SevenNet-0 (machine-learned potential) run on Ti2ZrBaO7 [Imma, no. 74] finished: unit cell volume = 559.6 Å³, number of atoms in the cell = 44
r²SCAN run on CuYOSe [P4/nmm, no. 129] finished: unit cell volume (8 atoms) = 131.0 Å³, volume per atom = 16.37 Å³
PET-OMat-S (machine-learned potential) run on Ni2WTiSi2 [P21/m, no. 11] finished: volume of the conventional unit cell = 155.1 Å³, number of formula units Z = 2, volume per atom = 12.93 Å³
PET-OMAD-S (machine-learned potential) run on germanium antimonide [P63/mmc, no. 194] finished: unit-cell volume = 95.06 Å³, number of formula units Z = 2
r²SCAN run on Na2MoO4 [Fddd] finished: unit-cell volume (Z = 8) = 835.5 Å³
GFN1-xTB (tight binding) run on WSi5C6 [P3m1, no. 156] finished: unit cell volume = 140.1 Å³, number of formula units Z = 1
LDA run on germanium difluoride [P212121, no. 19] finished: cell volume (Z = 4) = 169.4 Å³
SevenNet-0 (machine-learned potential) run on RuScSr2O6 [P-1, no. 2] finished: unit cell volume (Z = 1) = 130.6 Å³
r2SCAN+U run on AgMn(SO4)2 [P-1] finished: conventional cell volume = 151.6 Å³, number of formula units Z = 1
r²SCAN run on Pt2PdCa [R-3m, no. 166] finished: cell volume (hexagonal axes, 36 atoms) = 658.8 Å³
AM05 run on HfMoN2 [P3m1] finished: unit cell volume (Z = 3) = 128.6 Å³
MEAM (force field) run on L12 Ni3Fe [Pm-3m, no. 221] finished: volume of the conventional unit cell (4 atoms) = 44.88 Å³
OFR2 run on Al4W2La [I4/mmm, no. 139] finished: unit cell volume = 248.1 Å³, number of atoms in the cell = 14
GGA-PBEsol run on K2NiF4-type rubidium tetrachlorocadmate finished: unit-cell volume = 429.2 Å³, number of formula units Z = 2
GGA-PBEsol run on TiGeO4 [Pnc2] finished: volume of the conventional unit cell = 117.0 Å³, number of atoms in the cell = 12
GGA-PBEsol run on Sr2InGaO5 [Ima2] finished: volume of the unit cell = 522.8 Å³, number of formula units Z = 4
LDA run on BiTlCs2Cl6 [Fm-3m, no. 225] finished: volume of the conventional unit cell = 1348 Å³, number of formula units Z = 4
WC run on Tl2PtBr2Cl4 [I4/mmm] finished: volume of the conventional unit cell = 460.5 Å³, number of atoms in the cell = 18
HSE06+D3 run on Sr19In2Sn19O40 [C2] finished: cell volume (Z = 2) = 3155 Å³, volume per atom = 19.72 Å³
SevenNet-l3i5 (machine-learned potential) run on ZrNbO4 [P4/mmm, no. 123] finished: unit cell volume (6 atoms) = 66.57 Å³
r²SCAN run on Hf6Hg3N4 [R-3m, no. 166] finished: volume of the unit cell (hexagonal axes, 39 atoms) = 598.6 Å³
r²SCAN run on Sn2AgPdCa [C2, no. 5] finished: volume of the unit cell (Z = 6) = 715.8 Å³
LDA run on alpha-strontium finished: cell volume V (4 atoms) = 194.7 Å³, volume per atom = 48.69 Å³
r²SCAN run on YbGdCu4 [I-4m2] finished: unit-cell volume (12 atoms) = 197.0 Å³, volume per atom = 16.42 Å³